DFT results

r²SCAN run on Hf2ZrCo2Si3 (space group Cmcm, no. 63) finished: Curie-Weiss temperature θCW = 189 K
r²SCAN run on švenekite (CaH4As2O8), (010)-oriented surface, outermost layer half a plane of H, subsurface H and O finished: position of filled surface states above the valence band edge = 0.39 eV, isotropic part of the surface stress tensor (positive for tension) = 0.6 N/m
r²SCAN with HSE06 band edges run on AgCd2AlS4 (space group I-42m, no. 121), N_S finished: number of unpaired electrons (q = +2) = 1, number of unpaired electrons (q = +1) = 0.00, number of unpaired electrons (q = 0) = 1, number of unpaired electrons (q = -1) = 0.00
r²SCAN run on TaNbB2 (space group Amm2, no. 38) finished: resistivity–mean free path product along the worst axis = 19.3 ×10⁻¹⁶ Ω m²
r²SCAN run on VSn4 (space group Im-3m, no. 229) finished: absolute local spin moment on V including SOC = 2.01 Bohr magnetons
r²SCAN run on Sc3RuZn8 (space group P3m1, no. 156) finished: reflectance (λ = 450 nm) = 51 %, reflectance (λ = 550 nm) = 51 %, reflectance (λ = 633 nm) = 54 %, reflectance (λ = 650 nm) = 54 %
r²SCAN+rVV10 run on Ca10Bi4O3 (space group I4/mmm, no. 139) finished: volume-normalized absorption cross section of a small nanosphere in water (400–700 nm) = 4.7 μm²/μm³, volume-normalized absorption cross section of a small nanosphere in water (700–1350 nm) = 14 μm²/μm³
HSE06 run on LaY7O12 (space group I212121), (101) surface, ending in O over YO, Y2O2, YO, O and Y, from the bulk band edges finished: valence band maximum below the vacuum level = 5.8 eV
r²SCAN+rVV10 with HSE06 band edges run on CdAs2 (space group I4122, no. 98), S_As (remark: further charges may be stable) finished: (0/+) donor level above the valence band = 0.92 eV, (0/+) donor level below the conduction band = 0.01 eV
r²SCAN run on V3MoB4 (space group Pmm2) finished: elastic tensor component C44 = 230 GPa, elastic tensor component C55 = 221 GPa, elastic tensor component C66 = 282 GPa
r²SCAN run on Co2Ni4B (space group P4/mbm, no. 127) (remark: the magnetic order is undecided) finished: maximum magnetic moment on an individual atom = 2.06 Bohr magnetons, saturation magnetic polarisation Js = 0.00 T, unsigned degree of spin polarisation at EF = 0.00 %, energy of the lowest non-ferromagnetic order relative to the ferromagnetic state = -3 meV per magnetic atom
r²SCAN run on Ba2MnHfSe5 (space group Cmc21) finished: antiferromagnetic ordering temperature = 26 K, TMF = 152 K, Curie-Weiss temperature θCW = -152 K, energy span of the magnon dispersion = 16 meV, maximum magnon velocity = 10 km s⁻¹, magnon velocity (minimum) = 0.56 km s⁻¹
r²SCAN run on CsClF2 (space group R-3m, no. 166), I_Cl, substitution level 1/8 finished: cell parameter a = 4.976 angstrom, lattice constant c = 16.80 angstrom, mean dopant–neighbour distance over the 2 closest atoms = 2.098 angstrom, volume change per atom = 1.023 %
r²SCAN run on Ac2H4Te (space group R-3m, no. 166) finished: mean net atomic charge of Ac from Bader analysis = 1.99 e, mean net atomic charge of H from Bader analysis = -0.68 e, mean net atomic charge of Te from Bader analysis = -1.24 e
r²SCAN run on La2Mg3Zn3Ge3 (space group P-62m, no. 189) finished: free-carrier plasma frequency = 1.07 eV, Fermi velocity vF (rms) = 3.29 ×10⁵ m/s, ρ0 × λ = 163 ×10⁻¹⁶ Ω m², smallest intraband plasma frequency = 1.01 eV, largest principal plasma frequency = 1.18 eV, resistivity–mean free path product along the best axis = 140 ×10⁻¹⁶ Ω m²
r²SCAN+U run on Fe21Ti9O40 (space group P1, no. 1) finished: calculated Eg (direct) = 1.32 eV